DFT results

At the DFT-r2SCAN level, Cu2HgSiSe2S2 (C2) shows a cell volume V of 331.8 Å³, a number of formula units Z of 2 and a volume per atom of 20.74 Å³.
At the DFT-r2SCAN level, TiUNa$_{2}$O$_{6}$ (R3) shows a unit cell volume (hexagonal axes) of 401.1 Å³ and a number of formula units Z of 3.
At the DFT-r2SCAN level, TlNi$_{2}$Sc$_{2}$ (P4/mbm) shows a volume of the unit cell (Z = 2) of 170.6 Å³.
At the DFT-r2SCAN level, Au$_{5}$PtSr$_{6}$ (Cmmm) shows a cell volume V (Z = 2) of 648.2 Å³.
At the DFT (LDA) level, Na3In2Sn2Bi (Cmcm) shows a unit cell volume (Z = 4) of 886.1 Å³.
According to PET-OMAD-S (machine-learned potential), SnMgP$_{2}$ (I$\bar{4}$2d) has a volume of the conventional unit cell of 397.1 Å³ and a number of atoms in the cell of 16.
According to SCAN+rVV10, MgHfPt2 (Fm-3m) has a volume of the conventional unit cell of 261.1 Å³, a number of formula units Z of 4 and a volume per atom of 16.32 Å³.
According to DFT-PBE, OsCaO$_{2}$S (P4/mmm) has a unit-cell volume of 78.42 Å³ and a number of formula units Z of 1.